{"formula": "NSc2Zn", "sg": "P6_3/mmc, no. 194", "case": "wavelength: 633, thickness: 10", "xc": "PBEsol", "contrast of the reflectance between polarisations at 633 nm [points]": 1, "redness a* less yellowness b*": -5.4}
{"formula": "Ba3Cs2O", "sg": "Pmmn, no. 59", "xc": "r²SCAN", "contrast of the reflectance between polarisations at 633 nm [points]": 5, "mean ε2 of the transitions between bands from 800 to 2500 nm": 10.8, "mean absorption of a small sphere in water from 700 to 1350 nm [μm² per μm³]": 29.8, "mean absorption of a small sphere in water from 400 to 700 nm [μm² per μm³]": 45.4}